We ran r2SCAN on Hf4GaN2 [P63/mmc] and found that its unit cell volume (14 atoms) is 216.3 Å³.
When orthorhombic NaCuZrTe$_{3}$ [#63] is calculated with PBEsol, the unit-cell volume (24 atoms) is 619.2 Å³.